First-principles data

Ni substituting for Ti at the C49-TiSi2(021)/Si(110) interface, areal density 1.19 × 10¹⁴ cm⁻² by r2SCAN meta-GGA (remark: another sort of site lies lower; a nearly equal site gives another shift; the contact is strongly strained; an idealized interface; this method failed its lab check) => interstitial site energy in the bulk-like region of Si, referenced to the main interfacial site 0.95 eV, relative energy of the interface interstitial (main interface site as zero) -0.54 eV, energy difference between the impurity replacing titanium in the third atomic layer of C49-TiSi2 and the impurity at the main interface site 0.00 eV, substitutional impurity energy on the Ti site in bulk C49-TiSi2, relative to the main interface site 1.23 eV, relative energy of the interstitial in the interior of C49-TiSi2, with the main interface site as zero -0.34 eV
Si incorporated on Ga or In sites at the In0.5Ga0.5As/InP(001) heterojunction interface, areal density 1.43 × 10¹⁴ cm⁻² by HSE06 hybrid DFT (remark: another sort of site lies lower) => energy on the In site in the first atomic layer of InP relative to the main interface site 0.00 eV, energy difference ΔE (In site in the bulk-like region of In0.5Ga0.5As minus main interfacial site) -0.03 eV
Ti substituting for Mo at the MoSi2(110)/Si(001) interface, areal density 1.12 × 10¹⁴ cm⁻² by r2SCAN meta-GGA (remark: another sort of site lies lower; an idealized interface; this method failed its lab check) => interstitial site energy in the bulk-like region of Si, referenced to the main interfacial site 2.61 eV, relative energy of the interface interstitial (main interface site as zero) -0.19 eV, energy on the Si site in the first atomic layer of MoSi2 relative to the main interface site -0.29 eV, site energy when replacing molybdenum in the second atomic layer of MoSi2, with the main interface site taken as zero 0.00 eV, energy difference ΔE (Mo site in the bulk-like region of MoSi2 minus main interfacial site) 0.38 eV
Sn-for-Ge/Si substitution at the C49-phase TiSi2(010)/Si0.5Ge0.5(001) interface, areal density 1.62 × 10¹⁴ cm⁻² by HSE06 hybrid DFT (remark: an idealized interface; the same calculation in r2SCAN failed its lab check) => energy difference ΔE (Si site in the bulk-like region of Si0.5Ge0.5 minus main interfacial site) 0.29 eV, energy relative to the main interface site (Si site, third atomic layer of Si0.5Ge0.5) 0.12 eV, energy on the Ge site in the first atomic layer of Si0.5Ge0.5 relative to the main interface site 0.01 eV, energy on the Si site in the first atomic layer of Si0.5Ge0.5 relative to the main interface site 0.00 eV, substitutional impurity energy on the Si site in bulk C49-TiSi2, relative to the main interface site 1.40 eV